DFT results

r²SCAN predicts that OsCeRa2O6 (P63/mmc) has a unit cell volume of 642.0 Å³ and a number of formula units Z of 4. r²SCAN gives SnSi2Ge3 (I-4m2) a cell volume of 283.7 Å³, a number of formula units Z of 2 and a volume per atom of 23.64 Å³. MACE-MPA-0+D3(BJ) (machine-learned potential) gives ZnCd2STe2 (P3m1) a volume of the unit cell (6 atoms) of 178.5 Å³. r²SCAN gives Co9Y2La (R-3m) a unit cell volume (hexagonal axes) of 544.3 Å³ and a number of atoms in the cell of 36. PBEsol predicts that Mg3LiLa6Sr2 (I4mm) has a volume of the conventional unit cell of 814.1 Å³ and a number of formula units Z of 2. r²SCAN gives Al3PdLa (I4mm) a cell volume of 204.5 Å³ and a number of formula units Z of 2. PBEsol gives CdLiAgSiSe4 (I-4) a conventional cell volume of 387.7 Å³ and a number of atoms in the cell of 16. B3LYP predicts that Ag8GeS6 (Pna21) (remark: it relaxed far from the starting structure) has a unit cell volume of 1348 Å³ and a number of atoms in the cell of 60. rVV10 predicts that H2InI5 (P1) has a conventional cell volume (8 atoms) of 278.2 Å³. MACE-MPA-0 (machine-learned potential) gives ordered Sn0.4Si0.6C (R3m) a cell volume (hexagonal axes) of 383.7 Å³ and a number of atoms in the cell of 30. r²SCAN+U predicts that Mg3Co3(AsO4)4 (P-1) has a unit-cell volume of 580.3 Å³ and a number of formula units Z of 2. r²SCAN+rVV10 gives vanadium diselenide (R3m) a unit cell volume (hexagonal axes, 9 atoms) of 184.7 Å³. r²SCAN predicts that ZnLa2 (I4/mcm) has a unit cell volume of 341.7 Å³ and a number of atoms in the cell of 12. MACE-MPA-0 (machine-learned potential) predicts that AgInSSe (R-3m) has a unit-cell volume (hexagonal axes, Z = 6) of 591.6 Å³. PBEsol+SOC gives rock-salt LiCl (Fm-3m) a volume of the unit cell (8 atoms) of 130.2 Å³. LDA predicts that InNa3 (Fm-3m) has a cell volume of 426.9 Å³ and a number of formula units Z of 4.